Task: estimate the r²SCAN+rVV10 result for Ni₂Pd₂GeSi (space group P4mm).
Answer: conventional cell volume 77.41 Å³ and number of atoms in the cell 6